Calculated properties

| Crystal | Space group | Functional | max. long-lived d moment (PM state) [μB] | Maximum equal-time d-shell moment [μB] | m*/m<sub>band</sub> |
|---|---|---|---|---|---|
| TaTi<sub>2</sub>N<sub>3</sub> | Immm, no. 71 | PBEsol+DMFT | 0.109 | 1.449 | 1.156 |